DFT results

r²SCAN+rVV10 predicts that CdAg2Cs2 [R-3m] has a unit cell volume (hexagonal axes) of 688.0 Å³, a number of formula units Z of 3 and a volume per atom of 45.87 Å³. r²SCAN gives NbFe6Ga3Al2 [P2/m] a unit cell volume (Z = 1) of 157.9 Å³. SevenNet-0+D3(BJ) (machine-learned potential) gives ZnMgTe2 [Pmn21] a unit cell volume of 244.3 Å³ and a number of formula units Z of 2. r²SCAN+rVV10 predicts that PdSn2 [I41/acd] has a unit cell volume (Z = 16) of 1033 Å³ and a volume per atom of 21.52 Å³.